Calculated properties

HSE predicts that SrGeRuO6 (No. 163) has a calculated electronic band gap of 1.7 eV.

HSE predicts that NaLaSiO4 (No. 62) has a calculated electronic band gap of 5.6 eV.

HSE gives Ba2SeO5 (No. 62) a calculated electronic band gap of 4.6 eV.

HSE gives CaAl2Si2 (P-3m1) a calculated electronic band gap of 0.0 eV. Experiment gives CaAl2Si2 (P-3m1) a band gap of 0 eV (CaAl2Si2 type, a metal, no gap).

r²SCAN predicts that Rh2Co3Ni (No. 12) (+2% uniaxial strain along [001]) has a calculated electronic band gap of 0.0 eV.

HSE gives Mg6SSeTe4 (No. 156) (+1.12% shear strain between [0001] and [11-20]) a calculated electronic band gap of 2.7 eV.

GAM gives ScCuHfS4 (No. 74) a calculated electronic band gap of 0.2 eV.

r²SCAN predicts that Sr3Au2In9 (Immm) has a calculated electronic band gap of 0.0 eV.